Simulation summary

We ran r²SCAN on monoclinic B₅CRb in Pm and found that its formation energy is -0.11 eV/atom.